Computed values

According to MACE-MPA-0 (machine-learned potential), tetragonal CaYSn₂ [P4/mmm, tetragonal] has a volume of the conventional unit cell of 109.9 Å³, a number of formula units Z of 1 and a volume per atom of 27.49 Å³.
According to rSCAN, trigonal Al₃NP₂ [P3m1, trigonal] has a conventional cell volume (Z = 1) of 101.1 Å³ and a volume per atom of 16.85 Å³.
At the PBEsol level, TaNbP2 [Imm2] shows a cell volume (8 atoms) of 124.3 Å³.
According to PET-OMat-S (machine-learned potential), tetragonal NiAl₆ [I4/mmm, tetragonal] has a unit cell volume of 211.9 Å³, a number of formula units Z of 2 and a volume per atom of 15.14 Å³.
According to LDA, tetragonal MgTaCu₂ [P4/mmm, tetragonal] has a cell volume (Z = 1) of 57.00 Å³.
At the PBEsol level, orthorhombic BeCd₂SeTe₂ [Imm2, orthorhombic] shows a cell volume of 330.6 Å³, a number of formula units Z of 2 and a volume per atom of 27.55 Å³.
At the PET-OMAD-S (machine-learned potential) level, tetragonal ordered ZnSe₀.₈Te₀.₂ [I4̄m2, tetragonal] shows a unit-cell volume (20 atoms) of 469.1 Å³.
According to PET-OMat-S (machine-learned potential), LaTeCl [P4/nmm] has a unit cell volume of 172.8 Å³ and a number of atoms in the cell of 6.
According to PBEsol, Sn2CrTe2F2 [P-4m2] (remark: not the ground state) has a unit-cell volume of 155.8 Å³, a number of formula units Z of 1 and a volume per atom of 22.26 Å³.
According to MACE-MPA-0 (machine-learned potential), tetragonal LaTiSc₂O₆ [I4̄2m, tetragonal] has a unit-cell volume of 245.5 Å³, a number of atoms in the cell of 20 and a volume per atom of 12.28 Å³.
At the r2SCAN+rVV10 level, orthorhombic Mg₃Ir₂Cu [Cmmm, orthorhombic] shows a conventional cell volume of 175.5 Å³ and a number of atoms in the cell of 12.
According to PET-OMat-S (machine-learned potential), orthorhombic La₂S₂Te [Immm, orthorhombic] has a volume of the conventional unit cell (Z = 2) of 362.0 Å³.
According to PBE, cubic Sn₄C₃Ge [P4̄3m, cubic] has a unit cell volume (Z = 1) of 155.3 Å³ and a volume per atom of 19.41 Å³.
According to r2SCAN, orthorhombic V₂MoMn₃B₄ [Amm2, orthorhombic] has a conventional cell volume (Z = 2) of 194.4 Å³.
According to MACE-MPA-0 (machine-learned potential), orthorhombic SnGe₂O₆ [C222, orthorhombic] has a unit cell volume (Z = 2) of 337.4 Å³.
According to r2SCAN, orthorhombic Sc₄HfN₅ [Immm, orthorhombic] has a cell volume V of 227.8 Å³, a number of atoms in the cell of 20 and a volume per atom of 11.39 Å³.
At the PBE level, rhombohedral Li₄Tl₂CSe [R3̄m, rhombohedral] shows a unit cell volume (hexagonal axes, 24 atoms) of 460.1 Å³ and a volume per atom of 19.17 Å³.
At the PET-OMat-S (machine-learned potential) level, cubic inverse perovskite Ba₃NSb shows a unit cell volume of 172.1 Å³ and a number of formula units Z of 1.
At the PBE level, NaCl-type yttrium monosulfide shows a cell volume of 168.9 Å³, a number of formula units Z of 4 and a volume per atom of 21.11 Å³.
According to HSE06, cubic BaY₂O₄ (barium yttrium oxide) [Fd3̄m, cubic] has a volume of the unit cell (Z = 8) of 980.0 Å³.
According to AM05, MgPd5As [P4/mmm] has a unit-cell volume of 108.5 Å³ and a number of atoms in the cell of 7.
At the r2SCAN level, orthorhombic CsBaHgF₆ [Imma, orthorhombic] shows a volume of the conventional unit cell (Z = 4) of 763.9 Å³.
At the HSEsol level, orthorhombic CaMg₅ZnCu [Imm2, orthorhombic] shows a unit cell volume (Z = 2) of 352.0 Å³ and a volume per atom of 22.00 Å³.
According to r2SCAN, trigonal RuCu₅Al₄ [P3m1, trigonal] has a cell volume of 133.3 Å³, a number of formula units Z of 1 and a volume per atom of 13.33 Å³.
At the SevenNet-l3i5 (machine-learned potential) level, orthorhombic InGa₂Zn [Pmmm, orthorhombic] (remark: doubtful: it relaxed to a cell whose proportions differ from the given one's by over 8%) shows a volume of the conventional unit cell of 81.33 Å³ and a number of atoms in the cell of 4.
At the LDA level, tetragonal ordered GaP₀.₄As₀.₄Sb₀.₂ [I4̄m2, tetragonal] shows a conventional cell volume of 441.8 Å³ and a number of atoms in the cell of 20.
At the PBEsol level, orthorhombic Ge₃C [Imm2, orthorhombic] shows a volume of the conventional unit cell of 275.1 Å³ and a number of formula units Z of 4.
According to MACE-MPA-0 (machine-learned potential), monoclinic Si₅Ge₇ [Cm, monoclinic] has a conventional cell volume (24 atoms) of 531.2 Å³.
According to PBEsol, tetragonal Ti₄Pt₄In₂BiSb [I4̄, tetragonal] has a unit cell volume of 475.1 Å³ and a number of formula units Z of 2.
At the r2SCAN+rVV10 level, tetragonal Tl₅AuCl₈ [I4̄, tetragonal] shows a volume of the unit cell of 806.4 Å³ and a number of formula units Z of 2.
According to r2SCAN, CuPt-ordered Ga₂PAs [R3m, rhombohedral] has a unit cell volume (hexagonal axes) of 260.3 Å³, a number of formula units Z of 3 and a volume per atom of 21.69 Å³.
At the MACE-MPA-0+D3(BJ) (machine-learned potential) level, orthorhombic Cd₃ZnS₃Se [Amm2, orthorhombic] shows a cell volume V of 392.3 Å³ and a number of formula units Z of 2.